DFT results

When rhombohedral Ca2CuZn [R3m, #160] is calculated with r²SCAN+rVV10, the reflectance (450 nm) is 66 %, the reflectance (550 nm) is 72 %, the reflectance (633 nm) is 76 % and the reflectance (650 nm) is 77 %.
We ran r²SCAN+U on orthorhombic GaInNiO4 [Imma, #74] and found that its electron density of states mass is 0.26 m_e, its effective density of conduction states at 300 K is 3.3e+18 per cm³, its distance to the next conduction band of its spin is 1.72 eV, its hole mass is 2.1 m_e, its hole density of states mass is 5.1 m_e and its effective density of valence states at 300 K is 2.9e+20 per cm³.
We ran DFT-r2SCAN on Ca2NF [R-3m] and found that its energy above hull is 0.0 meV/atom, its cohesive energy is 4.72 eV/atom and its density is 3.07 g/cm³.
When orthorhombic S5U2Zr [Pnma, #62] is calculated with DFT-r2SCAN (remark: without LO-TO splitting), the highest zone-center phonon frequency is 341 cm⁻¹.